At the HSE06 + spin-orbit coupling level, negative charge carriers (e⁻) in CdGeIn2N4 [#121] shows a S at carrier concentration 1e+18 cm⁻³ and T = 300 K of -221 μV K⁻¹, a S at carrier concentration 1e+19 cm⁻³ and T = 300 K of -75 μV K⁻¹ and a S at carrier concentration 1e+20 cm⁻³ and T = 300 K of -22 μV K⁻¹.

At the r2SCAN + spin-orbit coupling level, valence-band holes in BaF4OTi [#57] shows a S at carrier concentration 1e+18 cm⁻³ and T = 300 K of 704 μV K⁻¹, a S at carrier concentration 1e+19 cm⁻³ and T = 300 K of 506 μV K⁻¹, a S at carrier concentration 1e+20 cm⁻³ and T = 300 K of 307 μV K⁻¹ and a S at carrier concentration 1e+21 cm⁻³ and T = 300 K of 108 μV K⁻¹.

According to HSE06 + spin-orbit coupling, negative charge carriers (e⁻) in Ag2PdS [#63] has a S at carrier concentration 1e+18 cm⁻³ and T = 300 K of 2 μV K⁻¹, a S at carrier concentration 1e+19 cm⁻³ and T = 300 K of 2 μV K⁻¹, a S at carrier concentration 1e+20 cm⁻³ and T = 300 K of 2 μV K⁻¹ and a S at carrier concentration 1e+21 cm⁻³ and T = 300 K of -11 μV K⁻¹.

At the HSE06 + spin-orbit coupling level, negative charge carriers (e⁻) in B4H16NaY [#63] shows a S at carrier concentration 1e+18 cm⁻³ and T = 300 K of -549 μV K⁻¹, a S at carrier concentration 1e+19 cm⁻³ and T = 300 K of -352 μV K⁻¹, a S at carrier concentration 1e+20 cm⁻³ and T = 300 K of -161 μV K⁻¹ and a S at carrier concentration 1e+21 cm⁻³ and T = 300 K of -41 μV K⁻¹.

At the r2SCAN + spin-orbit coupling level, electrons in Zn2AlAsO6 [C2/c] shows a S at carrier concentration 1e+18 cm⁻³ and T = 300 K of -346 μV K⁻¹, a S at carrier concentration 1e+19 cm⁻³ and T = 300 K of -162 μV K⁻¹ and a S at carrier concentration 1e+20 cm⁻³ and T = 300 K of -46 μV K⁻¹.

At the HSE06 + spin-orbit coupling level, negative charge carriers (e⁻) in brownmillerite GaO5ScSr2 shows a S at carrier concentration 1e+18 cm⁻³ and T = 300 K of -394 μV K⁻¹, a S at carrier concentration 1e+19 cm⁻³ and T = 300 K of -204 μV K⁻¹ and a S at carrier concentration 1e+20 cm⁻³ and T = 300 K of -64 μV K⁻¹.

At the HSE06 + spin-orbit coupling level, valence-band holes in ordered Ga0.5Al1.5O3 [#148] shows a S at carrier concentration 1e+18 cm⁻³ and T = 300 K of 763 μV K⁻¹, a S at carrier concentration 1e+19 cm⁻³ and T = 300 K of 565 μV K⁻¹, a S at carrier concentration 1e+20 cm⁻³ and T = 300 K of 368 μV K⁻¹ and a S at carrier concentration 1e+21 cm⁻³ and T = 300 K of 183 μV K⁻¹.

At the HSE06 + spin-orbit coupling level, electrons in Cu2GaAlSe2S2 [C2] shows a S at carrier concentration 1e+18 cm⁻³ and T = 300 K of -283 μV K⁻¹, a S at carrier concentration 1e+19 cm⁻³ and T = 300 K of -114 μV K⁻¹ and a S at carrier concentration 1e+20 cm⁻³ and T = 300 K of -31 μV K⁻¹.

According to HSE06 + spin-orbit coupling, negative charge carriers (e⁻) in Se2Sn [#227] has a S at carrier concentration 1e+18 cm⁻³ and T = 300 K of -447 μV K⁻¹, a S at carrier concentration 1e+19 cm⁻³ and T = 300 K of -257 μV K⁻¹, a S at carrier concentration 1e+20 cm⁻³ and T = 300 K of -99 μV K⁻¹ and a S at carrier concentration 1e+21 cm⁻³ and T = 300 K of -23 μV K⁻¹.

According to HSE06, valence-band holes in Bi2DyIO4 [#123] has a S at carrier concentration 1e+18 cm⁻³ and T = 300 K of 600 μV K⁻¹, a S at carrier concentration 1e+19 cm⁻³ and T = 300 K of 401 μV K⁻¹, a S at carrier concentration 1e+20 cm⁻³ and T = 300 K of 204 μV K⁻¹ and a S at carrier concentration 1e+21 cm⁻³ and T = 300 K of 51 μV K⁻¹.

According to r2SCAN + spin-orbit coupling, electrons in pyrite-type SiAs2 [Pa-3] (remark: The undoped crystal's own electrons and holes change the coefficient by 10 μV/K or more up to 10²¹ per cm³ at 300 K, up to 10²¹ at 600 K and up to 10²¹ at 900 K, and the second set's often at heavier doping and lower temperature too. Those values, of which some even have their sign reversed, hang on the overlap, and on giving electrons and holes the same relaxation time. r2SCAN can close a real gap. HSE06 gives these bands no gap) has a S at carrier concentration 1e+18 cm⁻³ and T = 300 K of 6 μV K⁻¹, a S at carrier concentration 1e+19 cm⁻³ and T = 300 K of 6 μV K⁻¹, a S at carrier concentration 1e+20 cm⁻³ and T = 300 K of 6 μV K⁻¹ and a S at carrier concentration 1e+21 cm⁻³ and T = 300 K of 7 μV K⁻¹.

According to r2SCAN + spin-orbit coupling, valence-band holes in M′-O4SmTa has a S at carrier concentration 1e+18 cm⁻³ and T = 300 K of 597 μV K⁻¹, a S at carrier concentration 1e+19 cm⁻³ and T = 300 K of 400 μV K⁻¹, a S at carrier concentration 1e+20 cm⁻³ and T = 300 K of 213 μV K⁻¹ and a S at carrier concentration 1e+21 cm⁻³ and T = 300 K of 80 μV K⁻¹.